Simulation summary

compound & space group & system & method & remark & result & experiment \\
\hline
ordered CdTe$_{0.75}$Se$_{0.25}$ & R3m, no. 160 & Te vacancy defect, crystallographic site 3a located at 0, 0, 0.94 & DD-RSH-CAM & - & E(+2/0) - E$_{VBM}$ 0.97 eV; E$_{CBM}$ - E(+2/0) 0.60 eV & - \\
RaSrY4O8 & Pmc21 & - & r2SCAN & - & per-atom electron population of the occupied Y(4d) states 1.2; occupied Y 4d band centre relative to the VBM -1.88 eV; per-atom electron population of the occupied O(2p) states 5.1; occupied O 2p band centre relative to the VBM -1.29 eV & - \\
Al$_3$Cu$_6$Sr$_2$ & R$\bar{3}$c, no. 167 & - & r2SCAN & - & unscreened plasma energy of the conduction electrons 3.21 eV; minimum unscreened ħω_p over polarizations 2.88 eV; first (lowest) plasmon energy 12.26 eV; plasmonic FOM (−Re ε/Im ε) at 633 nm 0.51; solar absorptance α$_s$ (opaque) 36 %; daylight transmittance of a 10 nm film 29 % & - \\
NbP$_2$ (niobium diphosphide) & C2/m, no. 12 & (10$\bar{1}$) surface, P-terminated, with P and Nb beneath & r2SCAN & - & surface formation energy 1.23 J/m² & - \\
ScMn$_2$Ba$_3$O$_9$ & P$\bar{3}$m1, no. 164 & - & r2SCAN+U & - & net spin moment 0.47 Bohr magnetons per atom & - \\
LaPtCuSn2 & P4/nmm & - & r2SCAN & - & D(E$_F$) 0.39 per eV per atom & - \\
NpS & Fm-3m & +2.4% biaxial strain in the (001) plane, other dimensions held & PBEsol & - & net spin moment 1.96 Bohr magnetons per atom & - \\
GaAu & Pnma, no. 62 & - & r2SCAN & - & ρλ product along the least favorable axis 19.2 ×10⁻¹⁶ Ω m² & - \\
Na4Cd3(CO3)4(OH)2 & P21/c & - & r2SCAN+rVV10 & - & ⟨V$_{Bader}$⟩(Na) 8.1 Å³; ⟨V$_{Bader}$⟩(Cd) 14.4 Å³; ⟨V$_{Bader}$⟩(H) 1.7 Å³; ⟨V$_{Bader}$⟩(C) 3.0 Å³; ⟨V$_{Bader}$⟩(O) 14.6 Å³ & - \\
Na2SiO2(OH)2·4H2O & P-1 & - & r2SCAN+rVV10 & - & heat of formation -1.51 eV atom⁻¹ & formation enthalpy = -3048 kJ/mol for Na2SiO3(H2O)5 \\
In$_2$B$_2$N$_3$As & R3m, no. 160 & - & PET-OMAD-S (machine-learned potential) & without LO-TO splitting & highest optical phonon frequency at Γ 1173 cm^-1 & - \\
PdFe$_3$ & P4/mmm, no. 123 & - & r2SCAN + spin-orbit coupling & - & μ$_{orb}$ of Pd (spins ∥ [110]) 0.039 Bohr magnetons & - \\
h-boron nitride & P6$_3$/mmc, no. 194 & As interstitial, optimal growth conditions for forming the defect & r2SCAN+rVV10 with HSE06 band edges & - & formation energy E$_f$ of the defect with charge +2 for a Fermi level at the top of the valence band 3.00 eV; formation energy E$_f$ of the defect with charge +1 for a Fermi level at the top of the valence band 3.51 eV; formation energy E$_f$ of the defect with charge 0 for a Fermi level at the top of the valence band 5.78 eV; formation energy E$_f$ of the defect with charge -1 for a Fermi level at the top of the valence band 8.98 eV; formation energy E$_f$ of the defect with charge -3 for a Fermi level at the top of the valence band 18.38 eV & - \\
Mg3Sn5 & Pmmm & - & PBEsol & doubtful: it relaxed to a cell whose proportions differ from the given one's by over 8% & heat of formation -0.12 eV atom⁻¹ & - \\
Re$_6$La$_4$O$_{19}$ & I23, no. 197 & - & r2SCAN & - & average Bader charge of La 2.24 e; average Bader charge of Re 2.27 e; average Bader charge of O -1.19 e & - \\
Pb$_3$Sb$_2$O$_8$ & C2/m, no. 12 & - & r2SCAN+rVV10 & - & computed electronic band gap 2.28 eV & - \\